We ran r²SCAN on orthorhombic Hf₂ZnB₂ (Cmmm, orthorhombic) and found that its modulus of the zinc nuclear quadrupole coupling e²Qq/h is 5.48 MHz, its frequency of the uppermost Zn NQR line is 1.63 MHz, its electric field gradient Vzz at B is 0.43 ×10²¹ V/m², its asymmetry parameter of the electric field gradient at B is 0.04, its modulus of the boron nuclear quadrupole coupling e²Qq/h is 0.422 MHz and its frequency of the uppermost B NQR line is 0.211 MHz.
When monoclinic Sb₅Se (Cm, monoclinic) is calculated with r²SCAN, the ΔEf is 0.03 eV/atom.